Computed values

Within r²SCAN+rVV10, Ag3VSe3S (space group R3m) is found to have a theoretical direct gap Eg^dir of 1.02 eV.
Within DFT-HSE06, C16H22Fe3N2O20P4 (space group P-1) is found to have a theoretical direct gap Eg^dir of 1.33 eV.
NaLaCdCl6 (space group P-31c) was studied in r²SCAN+rVV10, where its theoretical direct gap Eg^dir equals 4.88 eV.
Within DFT-HSE06, wolframite-type manganese molybdate is found to have a theoretical direct gap Eg^dir of 2.25 eV and a theoretical energy gap including spin-orbit interaction of 2.15 eV.
Within DFT-HSE06, Mn3Sb(PO4)4 (space group Pm) is found to have a theoretical direct gap Eg^dir of 1.33 eV and a theoretical energy gap including spin-orbit interaction of 1.25 eV.
Li3TlRh2O6 (space group C2/m) was studied in DFT-HSE06, where its theoretical direct gap Eg^dir equals 3.29 eV, its theoretical energy gap including spin-orbit interaction equals 2.88 eV and its theoretical SOC-corrected minimum direct gap equals 3.25 eV.
Within DFT-HSE06, Pb2V3O9 (space group P1) is found to have a theoretical direct gap Eg^dir of 3.02 eV and a theoretical energy gap including spin-orbit interaction of 3.00 eV.
Within DFT-HSE06, Pr2Mo3O12 (space group C2/c) (remark: 4f levels left out) is found to have a theoretical direct gap Eg^dir of 5.01 eV.
Within DFT-HSE06, zircon-type terbium arsenate (remark: 4f levels left out) is found to have a theoretical direct gap Eg^dir of 6.08 eV.
KPd2Se3 (space group R-3m) was studied in r²SCAN+rVV10, where its theoretical direct gap Eg^dir equals 0.75 eV.
Within DFT-HSE06, Na2ZnNiO4 (space group P4122) is found to have a theoretical direct gap Eg^dir of 2.58 eV.
BaPtO2 (space group Cmcm) was studied in DFT-HSE06, where its theoretical direct gap Eg^dir equals 1.89 eV, its theoretical energy gap including spin-orbit interaction equals 1.85 eV and its theoretical SOC-corrected minimum direct gap equals 1.85 eV.
Li2ThI6 (space group P-31m) was studied in DFT-HSE06, where its theoretical direct gap Eg^dir equals 3.94 eV and its theoretical energy gap including spin-orbit interaction equals 3.42 eV.
cubic cesium zirconium iodide was studied in DFT-HSE06, where its theoretical direct gap Eg^dir equals 2.63 eV, its theoretical energy gap including spin-orbit interaction equals 2.41 eV and its theoretical SOC-corrected minimum direct gap equals 2.41 eV.
C16H13FN2O6 (space group P21) was studied in DFT-HSE06, where its theoretical direct gap Eg^dir equals 4.54 eV and its theoretical energy gap including spin-orbit interaction equals 4.54 eV.
Within DFT-HSE06, PaHCl6 (space group P-1) is found to have a theoretical direct gap Eg^dir of 4.12 eV, a theoretical energy gap including spin-orbit interaction of 3.91 eV and a theoretical SOC-corrected minimum direct gap of 3.94 eV.